Calculated properties

At the r2SCAN level, Te2O5 (P21, #4) shows a frequency of the strongest IR mode of 660 cm-1, an I_IR of the strongest band of 1075 km/mol, a combined IR intensity of all vibrational modes of 6720 km/mol and a highest LO frequency of the IR-active modes of 827 cm-1.